- K₃S₆Sc₂U [C2/m]: r2SCAN total magnetic moment 0.00 μB/formula unit
- MnO₄V₂ [Fd3̄m]: r2SCAN (remark: the magnetic order is undecided) total magnetic moment 3.00 μB/formula unit
- AlFeZn [Fmm2]: EV93 (remark: another spin order may be lower) net magnetic moment 1.36 μB per formula unit
- AlFeK₂Mn₄O₁₂ [C2/m]: r²SCAN+U (remark: the magnetic order is undecided) total spin moment 7.0 μB/formula unit
- AsCo₂LiP [P4/mmm]: r2SCAN (remark: the magnetic order is undecided) total magnetic moment 0.27 μB/formula unit
- Cs₄STe [I4̄m2]: r²SCAN+rVV10 total magnetic moment 0.00 μB/formula unit
- BeLiO₄V [I4̄]: r2SCAN total magnetic moment 0.00 μB per formula unit
- HfSe2 [P-3m1]: HSE06+D3 total magnetic moment 0.00 μB per formula unit
- C₂F [P3̄m1]: r²SCAN+rVV10 total magnetic moment per formula unit 0.00 μB
- BiNbS₂ [P6̄m2]: r²SCAN+rVV10 total spin moment 0.00 μB per formula unit
- HfSn₃ [Pmmm]: r2SCAN total spin moment per formula unit 0.00 μB
- AgCu2AsO4 [P-421c]: r²SCAN+rVV10 magnetic moment per formula unit 0.00 μB
- Ga₂PdS₄ [C2/m]: r²SCAN+rVV10 net moment 0.00 μB/formula unit
- Au₄MnSn [P4/mmm]: r2SCAN total spin moment per formula unit 0.00 μB
- Br₂Cl₂Se₁₅ [C2]: r²SCAN+rVV10 net magnetic moment 0.00 μB per formula unit
- Fe₂Ni₄Pt [Imm2]: PBEsol (remark: another spin order may be lower) net magnetic moment 8.24 μB/formula unit
- In₂S₆Ti₂V [P3̄1m]: r2SCAN total spin moment per formula unit 0.00 μB
- Ca₂₃O₄₈PaW₇Y [P1̄]: r²SCANh total magnetic moment 0.00 μB per formula unit
- PaAl3 [P63/mmc]: r2SCAN magnetic moment 0.00 μB per formula unit
- INaSnTe [P4/nmm]: r²SCAN+rVV10 total spin moment per formula unit 0.00 μB
- Al₂BaS₄ [I4̄]: r²SCAN+rVV10 magnetic moment 0.00 μB/formula unit
- BaS₄Sc₂ [Pnma]: r2SCAN net moment per formula unit 0.00 μB
- CdRh₂Sm₂ [P4/mbm]: r2SCAN (remark: 4f moments left out) net magnetisation per formula unit 0.00 μB
- Ba2MgTe3 [Pnma]: SCAN magnetic moment per formula unit 0.00 μB
- rock-salt CdTe [Fm-3m]: r2SCAN net magnetisation per formula unit 0.00 μB
- FeIrTi₂ [P4/mmm]: r2SCAN magnetic moment 0.71 μB per formula unit
- BiCl₄O₄Sc₃ [P4mm]: r²SCAN+rVV10 total magnetic moment 0.00 μB/formula unit
- BiGe₁₅InSb₃₂Zn₁₅ [P1]: HSEsol total spin moment 0.00 μB/formula unit
- antiperovskite BiMg₃N: r2SCAN net magnetic moment 0.00 μB/formula unit
- Mo₄Si₅Ti₂ [Ibam]: r2SCAN net moment 0.00 μB/formula unit
- Ni₇Ti [P6̄m2]: r2SCAN magnetic moment per formula unit 2.47 μB
- Nb2RuB2 [P4/mnc]: PBEsol total spin moment 0.00 μB per formula unit